{"formula": "TaFe₂", "sg": "P6₃/mmc, No. 194", "xc": "DFT (r2SCAN)", "total spin moment [μB/formula unit]": 4.3}
{"formula": "Ba₃HfMn₂O₉", "sg": "P3m1, No. 156", "xc": "DFT (r2SCAN)", "magnetic moment per formula unit [μB]": 0.00}
{"formula": "Na₂FeAlMo₂O₁₀", "sg": "P-1, No. 2", "xc": "r2SCAN+U", "total spin moment per formula unit [μB]": 0.00}
{"formula": "PbGeTeSe", "sg": "R3m, No. 160", "xc": "r2SCAN+rVV10", "magnetic moment [μB per formula unit]": 0.00}